Simulation summary

formula, space group, functional, result
Cs4Tc6S13, C2/c, r2SCAN+rVV10, mean Cs Bader volume 35.9 Å^3; mean Tc Bader volume 12.6 Å^3; mean S Bader volume 26.8 Å^3
C₂₄H₁₂, "P2₁/c, #14", r2SCAN+rVV10, mean C Bader volume 10.4 Å^3; mean H Bader volume 7.1 Å^3
Mg₄PdZn intermetallic, "I422, #97", r²SCAN, mean Mg Bader volume 9.8 Å^3; mean Pd Bader volume 40.8 Å^3; mean Zn Bader volume 33.4 Å^3
C₄H₁₄F₂N₂O₁₀P₂U₂, "P-1, #2", r2SCAN+rVV10, mean N Bader volume 10.6 Å^3; mean H Bader volume 5.3 Å^3; mean U Bader volume 14.3 Å^3; mean C Bader volume 7.9 Å^3; mean P Bader volume 3.6 Å^3; mean O Bader volume 16.7 Å^3
C₁₁H₁₂NO₅P, "P2₁, #4", r2SCAN+rVV10, mean C Bader volume 8.3 Å^3; mean H Bader volume 6.2 Å^3; mean P Bader volume 14.4 Å^3; mean O Bader volume 15.3 Å^3; mean N Bader volume 15.3 Å^3
manganese titanium vanadium oxide (MnTiV₂O₆), "P1, #1", r2SCAN+U, mean Mn Bader volume 9.7 Å^3; mean Ti Bader volume 7.0 Å^3; mean V Bader volume 8.0 Å^3; mean O Bader volume 12.1 Å^3
ZnGa₄ intermetallic, "P-42₁c, #114", r²SCAN, mean Zn Bader volume 15.7 Å^3; mean Ga Bader volume 18.4 Å^3
francium cadmium chloride (FrCdCl₃), "Pm-3m, #221", r2SCAN+rVV10, mean Fr Bader volume 39.8 Å^3; mean Cd Bader volume 15.5 Å^3; mean Cl Bader volume 29.6 Å^3
C5H8BrIN2OS, P-1, r2SCAN+rVV10, mean Br Bader volume 39.5 Å^3
rubidium actinium palladium hydride (RbAcPd₂H₆), "C2/c, #15", r²SCAN, mean Rb Bader volume 30.2 Å^3; mean Ac Bader volume 25.9 Å^3; mean Pd Bader volume 25.2 Å^3; mean H Bader volume 10.6 Å^3
BaBe2(BO3)F3, P63, r²SCAN, mean Ba Bader volume 24.6 Å^3; mean Be Bader volume 1.3 Å^3; mean B Bader volume 1.5 Å^3; mean O Bader volume 14.6 Å^3; mean F Bader volume 15.0 Å^3
Ta₂Nb₅Ni₆ intermetallic, "R-3m, #166", r²SCAN, mean Ta Bader volume 15.9 Å^3; mean Nb Bader volume 14.9 Å^3; mean Ni Bader volume 13.2 Å^3
potassium copper manganese telluride (KCuMnTe₃), "P2₁/m, #11", r2SCAN+rVV10, mean K Bader volume 22.0 Å^3; mean Cu Bader volume 14.8 Å^3; mean Mn Bader volume 12.4 Å^3; mean Te Bader volume 39.6 Å^3
Ca3CdCl8, R-3m, r2SCAN+rVV10, mean Ca Bader volume 13.1 Å^3; mean Cd Bader volume 16.1 Å^3; mean Cl Bader volume 32.6 Å^3
copper chromium vanadium oxide (CuCrV₄O₁₂), "C2, #5", r2SCAN+U, mean Cu Bader volume 10.3 Å^3; mean Cr Bader volume 7.7 Å^3; mean V Bader volume 7.5 Å^3; mean O Bader volume 15.4 Å^3
lithium uranium vanadium oxide (Li₂U₃V₂O₁₅), "I4₁/amd, #141", r²SCAN, mean Li Bader volume 3.6 Å^3; mean U Bader volume 14.8 Å^3; mean V Bader volume 7.6 Å^3; mean O Bader volume 17.4 Å^3
strontium aluminum antimonide (SrAlSb), "Pnma, #62", r2SCAN+rVV10, mean Sr Bader volume 20.6 Å^3; mean Al Bader volume 21.8 Å^3; mean Sb Bader volume 48.4 Å^3
La₃Mg₂Ga intermetallic, "Cmmm, #65", r²SCAN, mean La Bader volume 29.7 Å^3; mean Mg Bader volume 27.9 Å^3; mean Ga Bader volume 33.8 Å^3
LaAu₂Sn₃ intermetallic, "C2/m, #12", r²SCAN, mean La Bader volume 22.8 Å^3; mean Au Bader volume 26.7 Å^3; mean Sn Bader volume 25.2 Å^3
scandium plutonium sulfide (Sc₂PuS₄), "Cmcm, #63", r²SCAN, mean Sc Bader volume 10.3 Å^3; mean Pu Bader volume 20.7 Å^3; mean S Bader volume 26.0 Å^3
iron oxide (FeO), "C2/c, #15", r2SCAN+U, mean Fe Bader volume 9.2 Å^3; mean O Bader volume 11.4 Å^3
lanthanum cobalt nickel arsenide (La₂CoNi₃As₄), "P-4m2, #115", r²SCAN, mean La Bader volume 20.3 Å^3; mean Co Bader volume 13.4 Å^3; mean Ni Bader volume 13.2 Å^3; mean As Bader volume 19.3 Å^3
Sr₂MgNi₁₆ intermetallic, "R3m, #160", r²SCAN, mean Sr Bader volume 15.9 Å^3; mean Mg Bader volume 5.1 Å^3; mean Ni Bader volume 13.2 Å^3
magnesium nickel fluoride (MgNiF₅), "P2₁/c, #14", r2SCAN+U, mean Mg Bader volume 4.7 Å^3; mean Ni Bader volume 7.1 Å^3; mean F Bader volume 13.4 Å^3